DFT results

Calculations on triclinic Mn3Cr2Sb(PO4)6 (P1) with r2SCAN+U yield an energy above the ground-state hull of 113 meV/atom, a mass density of 3.65 g/cm^3 and a formation energy per atom including spin-orbit coupling of -2.249 eV per atom.
With r2SCAN+rVV10, we obtain for tetragonal Tl4Ru2OCl10 (I4/mmm) an energy above the ground-state hull of 0.0 meV/atom, an atomization energy per atom of 3.38 eV per atom, a mass density of 5.37 g/cm^3 and a formation energy per atom including spin-orbit coupling of -1.058 eV per atom.